First-principles data

r2SCAN+rVV10 gives Na4Bi3VSe8 (space group R-3m) a heat of formation of -0.90 eV per atom.
r²SCAN predicts that Na6CeO5 (space group I4mm) has a Na RMS displacement per axis at 0 K of 0.065 Å, a Ce RMS displacement per axis at 0 K of 0.033 Å and an O RMS displacement per axis at 0 K of 0.065 Å.